Computed values

C10H5Cl2NO2 (P-1) / r2SCAN+rVV10 shifted to the HSE06 gap / refractive index at 589 nm (at 27° from a): 1.61 / refractive index at 589 nm (at 19° from b): 1.99 / refractive index at 589 nm (at 27° from c): 2.32
La2MgO2Se2 (P-4m2) / r2SCAN shifted to the HSE06 gap / refractive index at 589 nm (across c): 2.38 / refractive index at 589 nm (along c): 2.30